{"formula": "Ge3SSeTe4", "sg": "P3m1", "xc": "rVV10", "volume of the conventional unit cell (9 atoms) [Å³]": 248.6, "volume per atom [Å³]": 27.62}
{"formula": "BaTc2P2", "sg": "I4/mmm", "xc": "DFT-r2SCAN", "volume of the conventional unit cell (Z = 2) [Å³]": 204.2}